Calculated properties

Task: estimate the SevenNet-0 (machine-learned potential) result for Pd3AuCu (C2/c).
Answer: unit-cell volume (20 atoms) 306.5 Å³

Task: estimate the r2SCAN meta-GGA result for the Cr-Fe-Pd compound CrFe4Pd15 (P4/mmm, no. 123).
Answer: unit-cell volume (Z = 1) 289.4 Å³